Compound  Space group  System  Functional  Remark  Top optical phonon [cm-1]
Pb3Sn2SeTe4  I4mm  at 6 GPa  PBEsol  without LO-TO splitting  140